Calculated properties

orthorhombic MgSiN2, V_Mg, in the growth limit that most favours this defect by r2SCAN with HSE06 band edges (remark: further charges may be stable) → defect formation energy with E_F halfway between the VBM and CBM 2.56 eV
rhombohedral Zn3In2Se6 (space group R3, no. 146), F_Se, Wyckoff site 9b, x = 0.04, y = 0.37, z = 0.46, growth conditions minimizing the defect formation energy by r2SCAN+rVV10 with HSE06 band edges → defect formation energy with E_F halfway between the VBM and CBM 1.02 eV
hexagonal ZnO (space group P6_3mc, no. 186), Pm_Zn, growth environment in which the defect forms most readily, lattice site 2b (1/3, 2/3, 0.17) by r2SCAN with HSE06 band edges → defect formation energy with E_F halfway between the VBM and CBM -0.02 eV
monoclinic C2H9BKN (space group P2_1/c, no. 14), V_B, μ_i fixed by the host's decomposition phases by r2SCAN+rVV10 with HSE06 band edges → defect formation energy with E_F halfway between the VBM and CBM 1.02 eV
double perovskite Ca3WO6, Ca_i, in the growth limit that most favours this defect by r2SCAN with HSE06 band edges (remark: further charges may be stable) → defect formation energy with E_F halfway between the VBM and CBM 1.15 eV
gamma-Si3N4 (space group Fd-3m), As on Si's site, site 8a at 0.12 0.12 0.12, in the growth that favours it most by r2SCAN with HSE06 band edges (remark: further charges may be stable) → defect formation energy with E_F halfway between the VBM and CBM 2.92 eV
monoclinic Bi2WO4(TeO3)2 (space group C2/c, no. 15), Sb_Te, in the growth limit that most favours this defect by r2SCAN+rVV10 with HSE06 band edges → defect formation energy with E_F halfway between the VBM and CBM 0.92 eV
α-Tb2S3, Ca_Tb, Wyckoff position 4c at (0.19, 0.25, 0.5), growth conditions giving the defect its lowest formation energy by r2SCAN with HSE06 band edges (remark: further charges may be stable) → defect formation energy with E_F halfway between the VBM and CBM 0.61 eV
trigonal Ag2ScInO4 (space group P-3m1, no. 164), V_In, μ_i fixed by the host's decomposition phases by r2SCAN with HSE06 band edges (remark: further charges may be stable) → defect formation energy with E_F halfway between the VBM and CBM 4.56 eV
quartz (SiO2) (space group P3_221, no. 154), O_i, in the growth limit that most favours this defect by r2SCAN with HSE06 band edges → defect formation energy with E_F halfway between the VBM and CBM 3.34 eV
brannerite-type CdV2O6 (space group C2/m, no. 12), F_O, most favourable growth environment for this defect, position 4i, (x, y, z) = (0.33, 0, 0.87) by r2SCAN with HSE06 band edges (remark: further charges may be stable) → defect formation energy with E_F halfway between the VBM and CBM -0.39 eV
Zn4Se3S (space group R3m), Se on S's site, in the growth that favours it most by r2SCAN with HSE06 band edges (remark: Its formation energy is below zero at every Fermi level, so either the crystal takes up this defect in bulk, or a competing phase that would limit it isn't listed) → defect formation energy with E_F halfway between the VBM and CBM -0.13 eV
stannite Ag2ZnSnS4, H_i, in the growth limit that most favours this defect by r2SCAN with HSE06 band edges → defect formation energy with E_F halfway between the VBM and CBM 1.07 eV
monoclinic PrHo3S6 (space group P2_1/m, no. 11), Mg_Ho, 2e position (0.16, 0.25, 0.59), grown under conditions most conducive to this defect by r2SCAN with HSE06 band edges (remark: further charges may be stable) → defect formation energy with E_F halfway between the VBM and CBM 0.42 eV
tetragonal AgZnAsO4 (space group I-4, no. 82), V_O, μ_i fixed by the host's decomposition phases by r2SCAN with HSE06 band edges (remark: further charges may be stable) → defect formation energy with E_F halfway between the VBM and CBM 1.50 eV
chalcopyrite Ga2AsP, O_As, in the growth limit that most favours this defect by r2SCAN with HSE06 band edges → defect formation energy with E_F halfway between the VBM and CBM 2.35 eV
LaMg2NbN4 (space group Pmn21), Al on Mg's site, in the growth that favours it most by r2SCAN with HSE06 band edges (remark: further charges may be stable) → defect formation energy with E_F halfway between the VBM and CBM 0.22 eV
rhombohedral HgGa4As4Se (space group R3m, no. 160), H_i, in the growth limit that most favours this defect by r2SCAN+rVV10 with HSE06 band edges (remark: further charges may be stable) → defect formation energy with E_F halfway between the VBM and CBM 1.43 eV
monoclinic As2Se2S (space group C2/m, no. 12), H_i, in the growth limit that most favours this defect by r2SCAN+rVV10 with HSE06 band edges → defect formation energy with E_F halfway between the VBM and CBM 1.09 eV
orthorhombic IrS2 (space group Pnma, no. 62), O_S, Wyckoff position 4c at (0.49, 0.25, 0.72), growth conditions giving the defect its lowest formation energy by r2SCAN with HSE06 band edges → defect formation energy with E_F halfway between the VBM and CBM 0.91 eV
monoclinic Ba2BiTaO6, Ti_Ta, in the growth limit that most favours this defect by r2SCAN with HSE06 band edges (remark: The perfect crystal gains by a distortion that a defect or a carrier set off in another calculation, so it is probably unstable at 0 K, and these numbers are for the undistorted form) → defect formation energy with E_F halfway between the VBM and CBM -0.59 eV
monoclinic YAl3N4 (space group Cm, no. 8), V_Y, in the growth limit that most favours this defect by r2SCAN with HSE06 band edges (remark: further charges may be stable) → defect formation energy with E_F halfway between the VBM and CBM 2.97 eV
monoclinic Zn3(AsO4)2 (space group P2_1/c, no. 14), V_Zn, 4e position (0.02, 0.14, 0.61), grown under conditions most conducive to this defect by r2SCAN with HSE06 band edges → defect formation energy with E_F halfway between the VBM and CBM 2.67 eV
tetragonal Zn2OS (space group I-42d, no. 122), V_Zn, in the growth limit that most favours this defect by r2SCAN with HSE06 band edges (remark: further charges may be stable) → defect formation energy with E_F halfway between the VBM and CBM 2.56 eV